Compound & Space group & Functional & Unit-cell volume (12 atoms) [Å³] \\
\hline
Nb$_3$Al$_3$Si$_2$C$_4$ & P$\bar{3}$m1 & PBEsol & 146.9 \\